Calculations on BaSrIn2 intermetallic (R3m, rhombohedral) with r²SCAN yield a unit cell volume (hexagonal axes) of 471.6 Å³ and a number of atoms in the cell of 12.